Simulation summary

We ran r²SCAN on Ba2Ge3In4Zn in P-4m2, no. 115 and found that its shear modulus is 16.7 GPa, its E-modulus is 44.7 GPa, its Poisson ratio (ν) is 0.34, its theoretical density is 6.32 g/cm3, its bulk modulus of elasticity is 46.3 GPa and its universal anisotropy is 2.0. We ran r²SCAN on ordered Ti2Ge0.5Si0.5N in P-6m2, no. 187 and found that its shear modulus is 108 GPa, its E-modulus is 272 GPa, its Poisson ratio (ν) is 0.26, its theoretical density is 5.32 g/cm3, its bulk modulus of elasticity is 184 GPa and its universal anisotropy is 0.35. We ran r²SCAN on Cl2Nd2O7Ta2 in C2/m, no. 12 and found that its shear modulus is 63.6 GPa, its E-modulus is 166 GPa, its Poisson ratio (ν) is 0.30, its theoretical density is 7.23 g/cm3, its bulk modulus of elasticity is 135 GPa and its universal anisotropy is 0.83. We ran r²SCAN on Co16Si8Ti7W in Fm-3m, no. 225 and found that its shear modulus is 116 GPa and its E-modulus is 296 GPa. When As2Se2Te in C2/m, no. 12 is calculated with r2SCAN+rVV10, the shear modulus is 18 GPa and the E-modulus is 45 GPa. When MgN5Ti4 in I4/m, no. 87 is calculated with r²SCAN, the shear modulus is 205 GPa and the E-modulus is 491 GPa. We ran r²SCAN on CrGaMn4 in C2/m, no. 12 and found that its shear modulus is 57.3 GPa, its E-modulus is 141 GPa, its Poisson ratio (ν) is 0.23, its theoretical density is 6.49 g/cm3, its bulk modulus of elasticity is 86.1 GPa and its universal anisotropy is 1.7. We ran r²SCAN on Mg4ZnO5 in I4/m and found that its shear modulus is 121 GPa and its E-modulus is 293 GPa. When Pt3Si2 in Cmcm is calculated with r²SCAN, the shear modulus is 65.7 GPa, the E-modulus is 179 GPa, the Poisson ratio (ν) is 0.36, the theoretical density is 14.2 g/cm3, the bulk modulus of elasticity is 211 GPa and the universal anisotropy is 0.41. When ordered Zr0.75Ti0.25Si in Pm, no. 6 is calculated with r²SCAN, the shear modulus is 98.5 GPa, the E-modulus is 242 GPa, the Poisson ratio (ν) is 0.23, the theoretical density is 5.30 g/cm3, the bulk modulus of elasticity is 149 GPa and the universal anisotropy is 0.33. When MgNi2P in Pnma, no. 62 is calculated with r²SCAN, the shear modulus is 68.2 GPa, the E-modulus is 178 GPa, the Poisson ratio (ν) is 0.30, the theoretical density is 5.71 g/cm3, the bulk modulus of elasticity is 147 GPa and the universal anisotropy is 0.30. When Al5Ba3 in P63/mmc, no. 194 is calculated with r²SCAN, the shear modulus is 23.2 GPa and the E-modulus is 57 GPa.